[HSE12] InFe₆Sb (P4/mmm, tetragonal), (001) biaxial strain, ε = +2.4% (remark: doubtful): volume = 15.0 Å³/atom
[DFT (r2SCAN)] SrPd9Ga3 (C2/m): ε_2^inter(3 eV) = 11, ε_2^inter(5 eV) = 4.9
[DFT (r2SCAN)] SnSr₂S₃ (C2/c, monoclinic): volume = 27.1 Å³/atom
[hybrid DFT (HSE06)] alpha-quartz SiO2 (P3221), Ge on Si's site next to interstitial K: pair binding energy for neutral pair from neutral constituents (isolated defects minus complex) = 1.69 eV
[DFT (r2SCAN)] TiTlF₅ (Imma, orthorhombic): volume = 17.2 Å³/atom
[DFT (PBEsol)] Cd₃PbSe₃Te (Pmm2, orthorhombic), (010) biaxial strain, ε = -1.5%: softest optical mode frequency at q = 0 (negative if unstable) = 18.96 cm-1, ε_∞ (isotropic average) = 7.882, directionally averaged long-wavelength refractive index = 2.807
[DFT (r2SCAN)] CaRuO3 (Pnma): dω_max/dP = 6.2 cm-1/GPa, Grueneisen coefficient of the highest-lying vibrational mode = 1.93, minimum mode Grüneisen parameter for frequencies at or above 50 cm-1 = 0.28, B = 193 GPa
[DFT (r2SCAN)] Cr2Ni3Rh3 (Pmmm): C44 = 158 GPa, C55 = 143 GPa, C66 = 161 GPa
[DFT (r2SCAN)] ZrGaAcO₅ (C2/c, monoclinic): Ga 4s orbital occupancy per atom = 0.5, band center ε_4s − E_VBM of occupied Ga states = -4.98 eV, Ga 4p orbital occupancy per atom = 0.8, band center ε_4p − E_VBM of occupied Ga states = -2.82 eV, Ac 6d orbital occupancy per atom = 1.0, band center ε_6d − E_VBM of occupied Ac states = -2.12 eV
[vdW-DF2] YSrO₂Br (I4mm, tetragonal) (remark: doubtful: it includes the strain energy of another functional's geometry): formation energy = -3.28 eV per atom
[DFT (r2SCAN)] CoTaY (P4/nmm, tetragonal): unscreened intraband plasma energy = 3.82 eV, minimum Drude plasma frequency over polarization directions = 2.87 eV, lowest plasmon excitation energy = 15.25 eV, solar absorptance α_s (opaque) = 49 %, T_lum (film thickness 10 nm) = 25 %, spectral width of the hyperbolic regime = 0.00 eV
[PET-MAD-S 1.6 (machine-learned potential)] NbW₂Sb (P4₂/mmc, tetragonal): softest optical mode frequency at q = 0 (negative if unstable) = 71.57 cm-1
[HSE06 + SOC] AlGaZnSe₄ (I4̄, tetragonal), hole transport: peak τ-scaled power factor σS²/τ at 300 K = 9.3 ×10¹⁰ W/(m K² s), peak τ-scaled power factor σS²/τ at 600 K = 32 ×10¹⁰ W/(m K² s), peak τ-scaled power factor σS²/τ at 900 K = 54 ×10¹⁰ W/(m K² s)
[DFT (r2SCAN)] Cu4Au3Ge (P4/mmm): mean imaginary part of the interband dielectric function from 800 to 2500 nm = 53
[DFT (r2SCAN)] PtNiFe₆ (Cmmm, orthorhombic): magnitude of the Ni spin magnetic moment with spin-orbit coupling = 0.99 μB, magnitude of the Pt spin magnetic moment with spin-orbit coupling = 0.55 μB, total spin magnetization with SOC = 18.67 μB per formula unit
[r2SCAN, static, by perturbation theory] AlGa₉Zn₂SiAs₂Te₁₁Se₂ (P1, triclinic): powder-averaged static SHG coefficient = 42.00 pm/V, largest zero-frequency second-harmonic coefficient d for co-polarized fields = 61.29 pm/V